Computed values

Compound	Symmetry	Method	Result
C19H15NO5	P-1	r2SCAN+rVV10	first-neighbor distance r(C–H) 1.08 Å; first-neighbor distance r(C–O) 1.21 Å; first-neighbor distance r(C–N) 1.35 Å; shortest C–C bond length 1.38 Å
PbInRh3S2	R-3m	DFT-r2SCAN	first-neighbor distance r(Rh–S) 2.29 Å; first-neighbor distance r(Rh–Pb) 2.82 Å; first-neighbor distance r(Rh–In) 2.84 Å
NH4CoBr3	P-1	r2SCAN+U+rVV10	first-neighbor distance r(N–H) 1.03 Å; first-neighbor distance r(H–Br) 2.43 Å; first-neighbor distance r(Co–Br) 2.57 Å
Y2PdZn3Al4	P-4m2	DFT-r2SCAN	first-neighbor distance r(Zn–Al) 2.44 Å; first-neighbor distance r(Pd–Al) 2.49 Å; first-neighbor distance r(Y–Zn) 3.15 Å
ordered In0.5Ga0.5S	I4/mcm	DFT-r2SCAN	first-neighbor distance r(Ga–S) 2.30 Å; shortest In–In bond length 3.04 Å
ZnLa	Pnma	DFT-r2SCAN	shortest Zn–Zn bond length 2.46 Å; first-neighbor distance r(La–Zn) 3.00 Å
RuTi4	R-3m	DFT-r2SCAN	first-neighbor distance r(Ti–Ru) 2.52 Å
BaMg2As2	Pnma	r2SCAN+rVV10	first-neighbor distance r(Mg–As) 2.61 Å; first-neighbor distance r(Ba–As) 3.37 Å
Rb2MoOBr5	I4mm	r2SCAN+U+rVV10	first-neighbor distance r(Mo–O) 1.68 Å; first-neighbor distance r(Mo–Br) 2.57 Å; first-neighbor distance r(Rb–Br) 3.62 Å
HfPm2Rb2Se6	C2/m	r2SCAN+rVV10	first-neighbor distance r(Hf–Se) 2.70 Å; first-neighbor distance r(Pm–Se) 2.92 Å; first-neighbor distance r(Rb–Se) 3.39 Å
UAg2NaS4	I-4m2	DFT-r2SCAN	first-neighbor distance r(U–S) 2.55 Å; first-neighbor distance r(Ag–S) 2.71 Å; first-neighbor distance r(Na–S) 2.72 Å
ordered Ta0.5Nb0.5Mn2	F-43m	DFT-r2SCAN	shortest Mn–Mn bond length 2.45 Å; first-neighbor distance r(Nb–Mn) 2.88 Å; first-neighbor distance r(Ta–Mn) 2.88 Å
Cu4Pt2La3	C2/m	DFT-r2SCAN	shortest Cu–Cu bond length 2.41 Å; first-neighbor distance r(Pt–Cu) 2.56 Å; first-neighbor distance r(La–Pt) 3.10 Å
C24H24CoN6O4	P-1	r2SCAN+rVV10	first-neighbor distance r(H–C) 1.08 Å; first-neighbor distance r(C–O) 1.26 Å; first-neighbor distance r(N–C) 1.32 Å; shortest C–C bond length 1.38 Å; first-neighbor distance r(Co–O) 2.08 Å
Pd2MnTe6	C2/m	r2SCAN+rVV10	first-neighbor distance r(Pd–Te) 2.67 Å; first-neighbor distance r(Mn–Te) 2.70 Å